[optB88-vdW] SrTi2C2 (I4/mmm): formation enthalpy = -0.34 eV atom⁻¹